When SrCa2LiN [P4/mmm, tetragonal] is calculated with r²SCAN, the resistivity from phonons at 300 K (in the basal plane) is 22.52 μΩ cm, the resistivity from phonons at 300 K (along c) is 19.23 μΩ cm, the electron-phonon coupling constant λ is 0.225 and the electrons' mean free path at 300 K is 8.649 nm.
When Zr4B2TeSe [P-6m2, hexagonal] (on the lattice of Zr4C2TeSe) is calculated with PBEsol, the resistivity from phonons at 300 K (in the basal plane) is 31.86 μΩ cm, the resistivity from phonons at 300 K (along c) is 54.44 μΩ cm, the electron-phonon coupling constant λ is 0.535 and the electrons' mean free path at 300 K is 4.272 nm.